DFT results

r2SCAN meta-GGA run on TiSn₆O₈ [P2₁/c, no. 14] finished: net spin moment = 0.00 Bohr magnetons per atom
r2SCAN+SOC run on MgNi₃B₂ [P6₄22, no. 181], electrons (remark: The undoped crystal's own electrons and holes change the coefficient by 10 μV/K or more up to 10²¹ per cm³ at 300 K, up to 10²¹ at 600 K and up to 10²¹ at 900 K, and the second set's often at heavier doping and lower temperature too. Those values, of which some even have their sign reversed, hang on the overlap, and on giving electrons and holes the same relaxation time. r2SCAN can close a real gap) finished: (PF/τ)_max (300 K) = 0.0090 ×10¹⁰ W/(m K² s)
DFT (PBEsol) run on Mg2TaAlB8 [P6/mmm] finished: ΔHf = -0.33 eV atom⁻¹
r2SCAN meta-GGA run on ZrFe3Ge2 [P63/mmc] finished: unscreened plasma frequency = 3.35 eV, Fermi-surface rms average of vF = 3.30 ×10⁵ m/s, resistivity–mean free path product (ρλ) = 15.9 ×10⁻¹⁶ Ω m², lowest Drude plasma frequency = 2.86 eV, Drude plasma energy (maximum over directions) = 3.57 eV, electrical resistivity times electron mean free path (ρ·λ) for transport along the best axis = 13.9 ×10⁻¹⁶ Ω m²
r2SCAN+U+rVV10 run on K2Co(C2O4)2·6H2O [P21/c] finished: computed energy gap = 3.44 eV
r2SCAN meta-GGA run on NaB₁₂CP [Ima2, no. 46] finished: average Na Bader charge = 0.85 e, average B Bader charge = 0.12 e, average C Bader charge = -2.01 e, average P Bader charge = -0.34 e
AM05 run on SrPdPt₂O₆ [Cmmm, no. 65], (100) biaxial strain, ε∥ = +4.5%, ε⊥ = 0 finished: computed energy gap = 0.00 eV
r2SCAN meta-GGA run on Cu₂HfTeSe₂ [C2/m, no. 12] finished: ΔHf = -0.77 eV atom⁻¹
r2SCAN+rVV10 run on Ir(111) (Fm-3m)/TaIr₃(111) (Pm-3m) interface finished: work per unit area to separate the interface into two free surfaces = 6.12 J/m², shortest interatomic distance across the interface = 2.72 Å, work function difference (film minus the substrate) = 0.167 eV
r2SCAN+SOC run on Zn₅Se₄S [R3m, no. 160], holes finished: Seebeck coefficient at 900 K and a carrier concentration of 1e+18 cm⁻³ = 646 μV/K, Seebeck coefficient at 900 K and a carrier concentration of 1e+19 cm⁻³ = 449 μV/K, Seebeck coefficient at 900 K and a carrier concentration of 1e+20 cm⁻³ = 263 μV/K, Seebeck coefficient at 900 K and a carrier concentration of 1e+21 cm⁻³ = 128 μV/K
r2SCAN meta-GGA run on Ti5Ru6Sb [Immm] finished: R(450 nm) = 60 %, R(550 nm) = 57 %, R(633 nm) = 56 %, R(650 nm) = 56 %
r2SCAN+rVV10 shifted to the HSE06 gap run on RbErGeBr₆ [P312, no. 149] finished: RI at 589 nm (polarization ⊥ c) = 2.00, real part of the refractive index for E ∥ c at 589 nm = 1.94